BaAtF (space group #129) was studied in r²SCAN+rVV10 shifted to the HSE06 gap, where its n_∞ equals 2.00, its high-frequency relative permittivity equals 4.02, its real part of the complex refractive index at 589 nm equals 2.07, its double refraction at long wavelengths equals 0.023, its birefringence at a wavelength of 589 nm equals 0.024 and its V-number equals 24.

Within rev-vdW-DF2, AuS2Cl (space group #20) is found to have a median optical transition energy of 2.180 eV.

KSnO(PO4) (space group #33) was studied in r2SCAN meta-GGA, where its NN P–O separation equals 1.53 angstrom, its NN Sn–O separation equals 1.97 angstrom and its NN K–O separation equals 2.63 angstrom.

Interstitial H in K3AlAs2 (space group P-1) (in the growth that favours it most) was studied in r²SCAN+rVV10 with HSE06 band edges (remark: further charges may be stable), where its charge-state +1 formation energy (E_F at the VB maximum) equals 0.20 eV and its charge-state -1 formation energy (E_F at the VB maximum) equals 0.97 eV.

CaCeN2 (space group #141) was studied in r2SCAN meta-GGA, where its average volume of calcium atoms by Bader partitioning equals 12.4 Å3, its average volume of cerium atoms by Bader partitioning equals 17.0 Å3 and its average volume of nitrogen atoms by Bader partitioning equals 16.6 Å3.

Ba2Pt2Ge (space group #15) was studied in r2SCAN meta-GGA, where its formation energy equals -0.8 eV atom⁻¹.

Ta6Cr5Ru (space group #71) was studied in r2SCAN meta-GGA, where its Ru atomic magnetic moment μ(Ru) equals 0.05 μ_B.

Sc3Ru4Ga (space group #123) was studied in r2SCAN meta-GGA, where its Ga 4p electron count per atom (filled states) equals 2.1 and its barycentre of the filled part of the Ga 4p band referenced to the Fermi energy equals -3.33 eV.

Within r²SCAN+rVV10, Na3MnTi2Te6 (space group #12) is found to have an E_hull of 19 meV/atom, a cohesion energy of 3.55 eV atom⁻¹, a ρ of 5.08 g/cm³ and a spin-orbit-corrected formation energy per atom of -0.895 eV atom⁻¹.

Within HSE06 with spin–orbit coupling, electrons in YPSe3S (space group P-1) is found to have a Seebeck coefficient S at room temperature and doping concentration 1e+18 cm⁻³ of -539 μV K⁻¹, a Seebeck coefficient S at room temperature and doping concentration 1e+19 cm⁻³ of -342 μV K⁻¹, a Seebeck coefficient S at room temperature and doping concentration 1e+20 cm⁻³ of -160 μV K⁻¹ and a Seebeck coefficient S at room temperature and doping concentration 1e+21 cm⁻³ of -44 μV K⁻¹.

Cr2Co5Ni4 (space group #12) was studied in r2SCAN meta-GGA, where its volume per atom equals 11 Å³/atom.

Within r2SCAN meta-GGA, ZrPt3 on GaN(0001) is found to have an interface energy of 1.31 J/m².